DFT results

With r²SCAN+rVV10, we obtain for TaNiP (Pnma, no. 62) a volume of the conventional unit cell (12 atoms) of 151.8 Å³ and a volume per atom of 12.65 Å³. Calculations on Hf4TaMo3Nb4 (I4mm) with PBEsol yield a volume of the conventional unit cell of 433.9 Å³ and a number of formula units Z of 2. Calculations on KPbF₃ (P2₁3, no. 198) with r²SCAN yield a volume of the conventional unit cell of 415.4 Å³ and a number of formula units Z of 4. With HSE06, we obtain for GeS2 (I-4) a volume of the conventional unit cell (Z = 18) of 2827 Å³.